formula; space group; method; mean interband ε2 from 800 to 2500 nm
Pd6AgAu5; Cmmm; DFT-r2SCAN; 25
ErNiAl; P6̄2m; DFT-r2SCAN; 31
Sc₂Ti₂N₃; C2/m; DFT-r2SCAN; 28
ScAuSn; P6₃mc; DFT-r2SCAN; 16
Sm₂RuGe₂; C2/m; DFT-r2SCAN; 26
Ce₃MnBi₅; P6₃/mcm; r²SCAN+rVV10; 27
Ta₂MoRh; P4/mmm; DFT-r2SCAN; 37
BiSn₄Te₇; P3̄m1; r²SCAN+rVV10; 20
Y₃RhPd₂; P4/mmm; DFT-r2SCAN; 18
HfVSi; P4/nmm; DFT-r2SCAN; 33
Ta2PtSe2S4; C2/m; r²SCAN+rVV10; 3.2
ScRu6P4; P-6m2; DFT-r2SCAN; 33
Sr₃Sn₄; Immm; DFT-r2SCAN; 13
ZrNbNi₂Ge₄; P4mm; DFT-r2SCAN; 39
Sr₂Al₂Ge₂P; C2/m; DFT-r2SCAN; 8.0
LuAuSi; P6̄m2; DFT-r2SCAN; 22
Y₂Au₄AlSi₃; P4̄m2; DFT-r2SCAN; 25
Y₄Pd₁₅Bi; P4/mmm; DFT-r2SCAN; 23
Ru₃PdGa₄; Pmmm; DFT-r2SCAN; 21
Ti2AuSn; P4/mmm; DFT-r2SCAN; 26
GdRu2P2; I4/mmm; DFT-r2SCAN; 25
CaHfPd₆; P4/mmm; DFT-r2SCAN; 15
TaRh₂; I4₁/amd; DFT-r2SCAN; 38
NbRh₄In₃; I4/mmm; DFT-r2SCAN; 31
HfCuGa₂; P4/mmm; DFT-r2SCAN; 20
Hf₆Ni₂S; C2/m; DFT-r2SCAN; 37
LaMgCd2; Fm-3m; DFT-r2SCAN; 22
Pd₁₂Zn₃As; P4/mmm; DFT-r2SCAN; 48
YScAg; I4mm; DFT-r2SCAN; 27
TaNbB; Cmcm; DFT-r2SCAN; 20
Sc2Ir5GeB2; P4/mbm; DFT-r2SCAN; 20
Sc₃MgPt₄; P4/mmm; DFT-r2SCAN; 17